Calculated properties

cubic VCoSi [F-43m] | PBE | hole mass (harmonic mean over directions) 0.658 m_e
B3 AlAs | r2SCAN | hole mass (harmonic mean over directions) 0.267 m_e
tetragonal ordered Sn0.5Si0.5O2 [I-4] | PBEsol (remark: doubtful) | hole mass (harmonic mean over directions) 4.486 m_e
tetragonal TiSiO4 [I-4], same cell size and shape as GeSiO4 | PBEsol (remark: doubtful) | hole mass (harmonic mean over directions) 4.003 m_e